Computed values

copper germanium selenide in Cm, #8 / DFT (r2SCAN) / cell volume 523.0 Å³ / number of atoms in the cell 24 / volume per atom 21.79 Å³
Zr8Ga3Co in P422 / DFT (PBEsol) / cell volume 230.3 Å³ / number of formula units Z 1
TiBeC in P6̄m2, #187 / DFT (r2SCAN) / cell volume 25.86 Å³ / number of atoms in the cell 3 / volume per atom 8.620 Å³
Mo2Ru4CuAl in R-3m / vdW-DF-cx / cell volume (hexagonal axes) 329.7 Å³ / number of atoms in the cell 24
NaAlAsH in P6₃mc, #186 / hybrid DFT (HSE06) / cell volume (8 atoms) 149.8 Å³
CsTlCl3 in Fm-3m / vdW-DF2 / cell volume 1526 Å³ / number of formula units Z 8
Ba2ZrO2Se2 in I4/mmm / DFT (r2SCAN) / cell volume (Z = 2) 315.3 Å³
Fr₂Cu₂F₇ in C2/m, #12 / DFT (r2SCAN) / cell volume (Z = 2) 397.1 Å³
InBP₂ in P3m1, #156 / DFT (PBEsol) / cell volume 141.7 Å³ / number of formula units Z 2 / volume per atom 17.71 Å³
PtSn₄ in Ccce, #68 / r2SCAN+rVV10 / cell volume (Z = 4) 470.8 Å³
InGaO₃ in I4/mcm, #140 / MACE-MPA-0 (machine-learned potential) / cell volume (20 atoms) 225.3 Å³
Ru5Ni4 in I4/mmm / SevenNet-l3i5 (machine-learned potential) / cell volume 226.6 Å³ / number of formula units Z 2 / volume per atom 12.59 Å³
Hg₅Te₃ in P3m1, #156 / DFT (r2SCAN) / cell volume 276.2 Å³ / number of formula units Z 1
RhSnBi in F4̄3m, #216 / DFT (r2SCAN) / cell volume 278.5 Å³ / number of formula units Z 4
KTlS3 in Cmc21 / BEEF-vdW / cell volume (Z = 4) 583.0 Å³
CuNbBr₆ in P1, #1 / r2SCAN+D4 / cell volume 233.4 Å³ / number of atoms in the cell 8 / volume per atom 29.18 Å³